Computed values

Compound; Symmetry; System; Theory; Remark; Result
Sc2RuPdC; P4/mmm; -; r²SCAN; -; "states at the Fermi level per eV per atom of its element (Sc 3d) 0.47; states at the Fermi level per eV per atom of its element (Ru 4d) 0.53; states at the Fermi level per eV per atom of its element (Pd 4d) 0.28; states at the Fermi level per eV per atom of its element (C 2p) 0.18"
IrAl3; P6_3/mmc; As_{Ir}, 5.56% As-doped; r2SCAN+SOC; -; density of states within about 0.4 eV of the Fermi level 0.189 states/eV per atom
SrZr(PO4)2; P-1; Ho_{Sr}; HSE06; "further charges may be stable; 4f levels left out"; "transition level above valence band (+1/0) 5.38 eV; transition level below conduction band (+1/0) 0.71 eV"
SnN2Se2; C2/m; -; r2SCAN+rVV10; without LO-TO splitting; highest zone-center phonon 2399 cm⁻¹
Zr4Ni3Ir; Pmm2; -; r²SCAN; -; "states at Fermi level with spin-orbit coupling 0.67 per eV per atom; cohesive energy with spin-orbit coupling 5.89 eV/atom"
tetragonal BaPbO3; -; -; PBEsol; -; lowest optical phonon at the zone centre (negative if imaginary) -59.48 cm⁻¹
Sr3PtN2S2; Cm; -; r²SCAN; -; volume 25.8 Å³ per atom
ordered Hf1.5Ti0.5Sb; Immm; -; r²SCAN; -; "field gradient Vzz (Ti) -4.53 ×10²¹ V/m²; field gradient's asymmetry (Ti) 0.06; quadrupole coupling size (Ti) 27.1 MHz; highest NQR line (Ti) 5.80 MHz; field gradient Vzz (Sb) 1.70 ×10²¹ V/m²; field gradient's asymmetry (Sb) 0.06"